DFT-PBEsol predicts that orthorhombic Cd$_{3}$BeTe$_{2}$Se$_{2}$ (Cmm2, orthorhombic) has a volume of the conventional unit cell (Z = 2) of 443.0 Å³. DFT-PBE predicts that orthorhombic ordered In$_{0.5}$Al$_{0.5}$As$_{0.5}$P$_{0.5}$ (Pmm2, orthorhombic) has a volume of the conventional unit cell (4 atoms) of 100.8 Å³.